First-principles data

We ran PBEsol+U on tetragonal perovskite KMnF₃ (I4/mcm) (remark: not the ground state) and found that its total magnetic moment is 5.0 μB per formula unit. We ran r2SCAN+rVV10 on Cr3 Mg2 O12 Rb2 (P2₁3) and found that its magnetic moment is 0.00 μB per formula unit. We ran DFT-PBE on Ag1 Ca9 (Cmcm) and found that its magnetic moment per formula unit is 0.00 μB. We ran r2SCAN+rVV10 on Ba1 Pb2 S3 (Imm2) and found that its total spin moment is 0.00 μB per formula unit. When Ga3S7 (Pc) is calculated with r2SCAN+rVV10, the magnetic moment is 0.00 μB/formula unit. When As1 Au1 Si1 (R3m) is calculated with r2SCAN+rVV10, the magnetic moment per formula unit is 0.00 μB. When Na1 Sn1 (P4/mmm) is calculated with r2SCAN+rVV10, the magnetic moment is 0.00 μB per formula unit. We ran HSE06+D3 on Bi2 O7 Se2 (P1̄) and found that its net moment per formula unit is 0.00 μB. When Fe1 P1 Ta4 (P4/mcc) is calculated with DFT-r2SCAN, the total magnetic moment is 0.00 μB per formula unit. We ran r2SCAN+rVV10 on Ag2 Ge1 Hg1 S1 Te3 (P1) and found that its net magnetic moment per formula unit is 0.00 μB. When F8 Pd2 Sr1 (C2/m) is calculated with DFT-r2SCAN, the magnetic moment is 0.00 μB/formula unit. When Ca1 Ge1 Mg3 N4 (Cm) is calculated with DFT-HSE06, the net moment is 0.00 μB per formula unit.